First-principles data

We ran r2SCAN + SOC on Sr₂BrClF₂ [P4mm, no. 99] and found that its spin-orbit splitting energy Δ_0 of the valence band is 0.36 eV, its spin splitting of the valence band is 0.00 meV and its CB spin splitting is 0.00 meV.

When silicon tetrafluoride [I4̄3m, no. 217] is calculated with r2SCAN + SOC, the spin-orbit splitting energy Δ_0 of the valence band is 0.033 eV, the spin splitting of the valence band is 0.00 meV and the CB spin splitting is 0.00 meV.

When Zn3TeSe2 [Cc] is calculated with r2SCAN + SOC, the spin-orbit splitting energy Δ_0 of the valence band is 0.56 eV, the spin splitting of the valence band is 0.00 meV, the spin-splitting coefficient α_VB is 0.05 eV Å and the CB spin splitting is 0.00 meV.

When ordered Ga₀.₅Al₀.₅As₀.₅P₀.₅ [R3m, no. 160] is calculated with r2SCAN + SOC, the spin-orbit splitting energy Δ_0 of the valence band is 0.21 eV, the spin splitting of the valence band is 0.00 meV and the CB spin splitting is 0.00 meV.

We ran r2SCAN + SOC on Be2C [Fm-3m] and found that its spin-orbit splitting energy Δ_0 of the valence band is 0.009 eV, its spin splitting of the valence band is 0.00 meV, its spin-splitting coefficient α_VB is 0.00 eV Å, its CB spin splitting is 0.00 meV and its spin-splitting parameter α of the conduction band is 0.00 eV Å.

We ran r2SCAN + SOC on GaF3 [Im-3] and found that its spin-orbit splitting energy Δ_0 of the valence band is 0.027 eV, its spin splitting of the valence band is 0.00 meV, its spin-splitting coefficient α_VB is 0.00 eV Å, its CB spin splitting is 0.00 meV and its spin-splitting parameter α of the conduction band is 0.00 eV Å.

We ran r2SCAN + SOC on SrCaMgAsP [Cmc2₁, no. 36] and found that its spin-orbit splitting energy Δ_0 of the valence band is 0.16 eV, its spin splitting of the valence band is 11 meV, its spin-splitting coefficient α_VB is 0.16 eV Å and its CB spin splitting is 0.00 meV.

When RaBe₂As₂ [I4/mmm, no. 139] is calculated with r2SCAN + SOC, the spin-orbit splitting energy Δ_0 of the valence band is 0.52 eV, the spin splitting of the valence band is 0.00 meV, the spin-splitting coefficient α_VB is 0.00 eV Å, the CB spin splitting is 0.00 meV and the spin-splitting parameter α of the conduction band is 0.00 eV Å.

We ran r2SCAN + SOC on AgInI₄ [I4̄, no. 82] and found that its spin-orbit splitting energy Δ_0 of the valence band is 0.79 eV, its spin splitting of the valence band is 0.00 meV, its spin-splitting coefficient α_VB is 0.11 eV Å, its CB spin splitting is 0.00 meV and its spin-splitting parameter α of the conduction band is 0.15 eV Å.

When thorium oxysulfide [P4/nmm, no. 129] is calculated with r2SCAN + SOC, the spin-orbit splitting energy Δ_0 of the valence band is 0.46 eV, the spin splitting of the valence band is 0.00 meV, the spin-splitting coefficient α_VB is 0.00 eV Å, the CB spin splitting is 0.00 meV and the spin-splitting parameter α of the conduction band is 0.00 eV Å.

We ran r2SCAN + SOC on RbAsCl₆ [F4̄3m, no. 216] and found that its spin-orbit splitting energy Δ_0 of the valence band is 0.070 eV, its spin splitting of the valence band is 0.00 meV and its CB spin splitting is 0.00 meV.

We ran r2SCAN + SOC on AgCu₃Cl₄ [I4̄2m, no. 121] and found that its spin-orbit splitting energy Δ_0 of the valence band is 0.099 eV, its spin splitting of the valence band is 0.00 meV, its spin-splitting coefficient α_VB is 0.09 eV Å and its CB spin splitting is 0.00 meV.

When Ca₂HfS₄ [Cmmm, no. 65] is calculated with r2SCAN + SOC, the spin-orbit splitting energy Δ_0 of the valence band is 0.13 eV, the spin splitting of the valence band is 0.00 meV, the spin-splitting coefficient α_VB is 0.00 eV Å, the CB spin splitting is 0.00 meV and the spin-splitting parameter α of the conduction band is 0.00 eV Å.

When Ca₂TeI₂ [R3̄m, no. 166] is calculated with r2SCAN + SOC, the spin-orbit splitting energy Δ_0 of the valence band is 0.82 eV, the spin splitting of the valence band is 0.00 meV, the spin-splitting coefficient α_VB is 0.00 eV Å, the CB spin splitting is 0.00 meV and the spin-splitting parameter α of the conduction band is 0.00 eV Å.

When Ba₃InSe₄Br [I4/mcm, no. 140] is calculated with r2SCAN + SOC, the spin-orbit splitting energy Δ_0 of the valence band is 0.43 eV, the spin splitting of the valence band is 0.00 meV, the spin-splitting coefficient α_VB is 0.00 eV Å, the CB spin splitting is 0.00 meV and the spin-splitting parameter α of the conduction band is 0.00 eV Å.